[r2SCAN] NaTl-type LiAl, +2.25% (110) biaxial strain, out-of-plane dimension fixed: density of states within about 0.2 eV of the Fermi energy = 0.155 states/eV per atom, mean carrier speed at the Fermi energy = 5.439 10⁵ m/s, direction-averaged Drude plasma frequency = 2.637 eV, directionally averaged resistivity–mean free path product = 42.19 10⁻¹⁶ Ω m², total energy per atom referenced to zero strain = 6.376 meV atom⁻¹, mean in-plane normal stress in the tension-positive convention = 2.713 GPa
[HSE06] Nb7Ti (space group I4/mmm, tetragonal): density of states within about 0.2 eV of the Fermi energy = 1.283 states/eV per atom, second-order elastic constant C13 = 137.7 GPa, second-order elastic constant C33 = 236.3 GPa, Voigt-Reuss-Hill Poisson ratio ν_VRH = 0.431, isotropic aggregate VP = 4.998 km s⁻¹, speed of sound (shear waves, polycrystal) = 1.742 km s⁻¹
[HSE06+D3(BJ)] TaSe2, two-dimensional structure, 2L, θ = 0°, Se aligned over a deeper Se atom: density of states within about 0.2 eV of the Fermi energy = 0.469 states/eV per atom
[HSE06] Ta2W3CN4 (space group P-6m2), on the lattice of Ta2Nb3CN4: density of states within about 0.2 eV of the Fermi energy = 0.278 states/eV per atom
[HSE06] PtGaAl4 (space group I4_1/amd, tetragonal), (110)-oriented surface, thickness t = 8.4 Å (remark: doubtful): density of states within about 0.2 eV of the Fermi energy = 0.323 states/eV per atom
[r²SCAN+D3(BJ)] AsS (space group P6_3/mmc, hexagonal): density of states within about 0.2 eV of the Fermi energy = 0.431 states/eV per atom, mean carrier speed at the Fermi energy = 9.574 10⁵ m/s, total-energy difference E − E_C2/c = 510.8 meV atom⁻¹
[HSE06] CaRu2GeAs (space group I4mm, tetragonal): density of states within about 0.2 eV of the Fermi energy = 0.376 states/eV per atom
[LDA (VWN)] HfZrTa2Si2 (space group I4mm, tetragonal): density of states within about 0.2 eV of the Fermi energy = 0.499 states/eV per atom
[r2SCAN] TiAg (space group Pmma, orthorhombic): density of states within about 0.2 eV of the Fermi energy = 0.733 states/eV per atom, mean carrier speed at the Fermi energy = 3.855 10⁵ m/s, spin polarization P close to the Fermi level = -2.96 %, maximum local spin moment = 1.170 μB
[HSE06+D3(BJ)] Ta2ZrS2Se4 (space group P3m1, trigonal): density of states within about 0.2 eV of the Fermi energy = 0.400 states/eV per atom
[rev-vdW-DF2] Ta4W2Ti3 (space group P-3m1, trigonal), with the lattice vectors of Ta4W2Mo3: density of states within about 0.2 eV of the Fermi energy = 1.411 states/eV per atom
[LAK] Nb2RuPt3Si4 (space group P-4m2, tetragonal), external pressure of 15 GPa: density of states within about 0.2 eV of the Fermi energy = 0.419 states/eV per atom
[r2SCAN] AgZnTe2 (space group I-42d, tetragonal), under uniaxial strain of -1.5% in the [110] direction: density of states within about 0.2 eV of the Fermi energy = 0.652 states/eV per atom, total energy per atom referenced to zero strain = 0.547 meV atom⁻¹, axial stress under uniaxial loading (tensile positive) = -0.345 GPa
[PBEsol] Mn6SiGe2 (space group P-62m, hexagonal): density of states within about 0.2 eV of the Fermi energy = 0.812 states/eV per atom, spin polarization P close to the Fermi level = -7.05 %, Voigt–Reuss–Hill shear modulus = 55.81 GPa, Young's modulus (Voigt–Reuss–Hill average) = 144.1 GPa, second-order elastic constant C11 = 236.9 GPa, second-order elastic constant C12 = 94.82 GPa
[WC] V4W3Cr (space group P4/mmm, tetragonal), (110)-oriented surface, thickness t = 8.5 Å: density of states within about 0.2 eV of the Fermi energy = 1.013 states/eV per atom
[HSEsol] Cr2Mn3Al (space group P4/mmm, tetragonal): density of states within about 0.2 eV of the Fermi energy = 0.222 states/eV per atom, Voigt–Reuss–Hill shear modulus = 184.1 GPa, Young's modulus (Voigt–Reuss–Hill average) = 452.6 GPa, second-order elastic constant C11 = 580.3 GPa, second-order elastic constant C12 = 136.4 GPa, second-order elastic constant C13 = 142.9 GPa
[AM05] NiTaNb2W4 (space group C2/m, monoclinic), with the lattice vectors of TiTaNb2W4: density of states within about 0.2 eV of the Fermi energy = 0.850 states/eV per atom
[HSE06] Ru3NiAl4 (space group Cmmm, orthorhombic), under uniaxial strain of +1.6% in the [001] direction: density of states within about 0.2 eV of the Fermi energy = 0.270 states/eV per atom
[SG4] BaPdZn3 (space group Pm-3m, cubic): density of states within about 0.2 eV of the Fermi energy = 0.554 states/eV per atom, Voigt–Reuss–Hill shear modulus = 24.24 GPa, Young's modulus (Voigt–Reuss–Hill average) = 64.31 GPa, second-order elastic constant C11 = 156.4 GPa, second-order elastic constant C12 = 14.33 GPa, second-order elastic constant C44 = 9.42 GPa
[HSE06] ordered Ta1.5Nb0.5Re (space group P4/mmm, tetragonal): density of states within about 0.2 eV of the Fermi energy = 0.352 states/eV per atom, Voigt–Reuss–Hill shear modulus = 128.3 GPa, Young's modulus (Voigt–Reuss–Hill average) = 330.0 GPa, second-order elastic constant C11 = 462.0 GPa, second-order elastic constant C12 = 180.7 GPa, second-order elastic constant C13 = 161.8 GPa
[LAK] TiCoIrAl (space group Pmmm): density of states within about 0.2 eV of the Fermi energy = 0.306 states/eV per atom, mean carrier speed at the Fermi energy = 4.066 10⁵ m/s, spin polarization P close to the Fermi level = 93.38 %, maximum local spin moment = 1.435 μB
[LAK] Ca4AgSnN2 (space group Amm2): density of states within about 0.2 eV of the Fermi energy = 0.241 states/eV per atom
[r2SCAN] V2Cu5Ni (space group P-4m2, tetragonal): density of states within about 0.2 eV of the Fermi energy = 0.754 states/eV per atom
[mBEEF] HoAs2O4I (space group P4/mmm): density of states within about 0.2 eV of the Fermi energy = 0.040 states/eV per atom, spin polarization P close to the Fermi level = 0.38 %, maximum local spin moment = 3.822 μB
[r2SCAN] Ba2SnIn (space group Cm, monoclinic), -4.5% strain along [100], no Poisson relaxation: density of states within about 0.2 eV of the Fermi energy = 0.673 states/eV per atom, mean carrier speed at the Fermi energy = 3.625 10⁵ m/s, total energy per atom referenced to zero strain = 13.65 meV atom⁻¹, axial stress under uniaxial loading (tensile positive) = -2.002 GPa
[AM05] Ir3Ga2Al (space group P4/mmm): density of states within about 0.2 eV of the Fermi energy = 0.372 states/eV per atom
[PBEsol] Lu3Zr2N4 (space group P-3m1, trigonal), with the lattice vectors of Y3Zr2N4: density of states within about 0.2 eV of the Fermi energy = 0.403 states/eV per atom
[PBEsol] HfZrCN (space group I-4m2), (100) surface, 4.6 Å film (remark: doubtful): density of states within about 0.2 eV of the Fermi energy = 0.330 states/eV per atom
[r2SCAN] Y2RuF2 (space group I4/mmm, tetragonal): density of states within about 0.2 eV of the Fermi energy = 0.196 states/eV per atom
[PBEsol] Ag7Cu3 (space group P4/mmm, tetragonal), (110)-oriented surface, thickness t = 8.1 Å: density of states within about 0.2 eV of the Fermi energy = 0.304 states/eV per atom
[LDA] Co5PbGe (space group P4/mmm): density of states within about 0.2 eV of the Fermi energy = 1.700 states/eV per atom, spin polarization P close to the Fermi level = -63.56 %, maximum local spin moment = 1.320 μB
[HSE06] CoPdAg2In (space group P3m1, trigonal): density of states within about 0.2 eV of the Fermi energy = 0.388 states/eV per atom, spin polarization P close to the Fermi level = -15.69 %, maximum local spin moment = 2.111 μB